r2SCAN meta-GGA run on C15 ZrZn2 in Fd-3m finished: mean atoms-in-molecules (AIM) charge on Zr = 1.11 e, mean atoms-in-molecules (AIM) charge on Zn = -0.56 e
r2SCAN+rVV10 run on K2EuP2S7 in C2 finished: mean atoms-in-molecules (AIM) charge on K = 0.85 e, mean atoms-in-molecules (AIM) charge on Eu = 1.77 e, mean atoms-in-molecules (AIM) charge on P = 1.56 e, mean atoms-in-molecules (AIM) charge on S = -0.94 e
r2SCAN meta-GGA run on Cd3In in Pm-3m finished: mean atoms-in-molecules (AIM) charge on Cd = 0.00 e, mean atoms-in-molecules (AIM) charge on In = 0.00 e
r2SCAN meta-GGA run on PaRu3 in Pm-3m finished: mean atoms-in-molecules (AIM) charge on Pa = 1.42 e, mean atoms-in-molecules (AIM) charge on Ru = -0.47 e
r2SCAN+U run on LiCrGeO4 in Imma finished: mean atoms-in-molecules (AIM) charge on Li = 0.90 e, mean atoms-in-molecules (AIM) charge on Cr = 1.85 e, mean atoms-in-molecules (AIM) charge on Ge = 2.48 e, mean atoms-in-molecules (AIM) charge on O = -1.31 e
r2SCAN+rVV10 run on C5H8N4O2 in Pca2_1 finished: mean atoms-in-molecules (AIM) charge on C = 0.65 e, mean atoms-in-molecules (AIM) charge on H = 0.12 e, mean atoms-in-molecules (AIM) charge on O = -1.19 e, mean atoms-in-molecules (AIM) charge on N = -0.46 e
r2SCAN meta-GGA run on Y2Cu2SnSi in P-6m2 finished: mean atoms-in-molecules (AIM) charge on Y = 1.71 e, mean atoms-in-molecules (AIM) charge on Cu = -0.58 e, mean atoms-in-molecules (AIM) charge on Sn = -1.02 e, mean atoms-in-molecules (AIM) charge on Si = -1.25 e
r2SCAN+rVV10 run on InTe in C2/m finished: mean atoms-in-molecules (AIM) charge on In = 0.62 e, mean atoms-in-molecules (AIM) charge on Te = -0.62 e
r2SCAN meta-GGA run on MoRh5Zn4 in P4/mmm finished: mean atoms-in-molecules (AIM) charge on Mo = 0.82 e, mean atoms-in-molecules (AIM) charge on Rh = -0.52 e, mean atoms-in-molecules (AIM) charge on Zn = 0.45 e
r2SCAN+rVV10 run on PaHTeS in R3m finished: mean atoms-in-molecules (AIM) charge on Pa = 2.09 e, mean atoms-in-molecules (AIM) charge on H = -0.52 e, mean atoms-in-molecules (AIM) charge on Te = -0.60 e, mean atoms-in-molecules (AIM) charge on S = -0.98 e
r2SCAN+rVV10 run on Ba2ZnSe3 in Pnma finished: mean atoms-in-molecules (AIM) charge on Ba = 1.45 e, mean atoms-in-molecules (AIM) charge on Zn = 0.75 e, mean atoms-in-molecules (AIM) charge on Se = -1.21 e
r2SCAN meta-GGA run on Pr4NS3Cl3 in P6_3mc finished: mean atoms-in-molecules (AIM) charge on Pr = 2.02 e, mean atoms-in-molecules (AIM) charge on N = -1.72 e, mean atoms-in-molecules (AIM) charge on S = -1.32 e, mean atoms-in-molecules (AIM) charge on Cl = -0.80 e
r2SCAN+rVV10 run on C9H10AgClN6O4 in P-1 finished: mean atoms-in-molecules (AIM) charge on Ag = 0.65 e, mean atoms-in-molecules (AIM) charge on C = 0.65 e, mean atoms-in-molecules (AIM) charge on O = -1.06 e, mean atoms-in-molecules (AIM) charge on N = -1.15 e, mean atoms-in-molecules (AIM) charge on H = 0.14 e, mean atoms-in-molecules (AIM) charge on Cl = 3.30 e
r2SCAN meta-GGA run on Mg3PtAu in Fmmm finished: mean atoms-in-molecules (AIM) charge on Mg = 1.56 e, mean atoms-in-molecules (AIM) charge on Pt = -2.72 e, mean atoms-in-molecules (AIM) charge on Au = -1.95 e
r2SCAN meta-GGA run on half-Heusler MnPtSn in F-43m finished: mean atoms-in-molecules (AIM) charge on Mn = 0.92 e, mean atoms-in-molecules (AIM) charge on Pt = -1.53 e, mean atoms-in-molecules (AIM) charge on Sn = 0.60 e
r2SCAN meta-GGA run on hollandite BaRu6O12 in P4/n finished: mean atoms-in-molecules (AIM) charge on Ba = 1.68 e, mean atoms-in-molecules (AIM) charge on Ru = 1.74 e, mean atoms-in-molecules (AIM) charge on O = -1.01 e